{"formula": "TiAu2Cd", "sg": "Fm-3m", "xc": "PBEsol", "unit cell volume [Å³]": 275.7, "number of formula units Z": 4, "volume per atom [Å³]": 17.23}
{"formula": "hexagonal Mo1 N6 Nb5", "sg": "P-62m, #189", "xc": "r²SCAN+D3(BJ)", "unit cell volume [Å³]": 125.2, "number of formula units Z": 1, "volume per atom [Å³]": 10.43}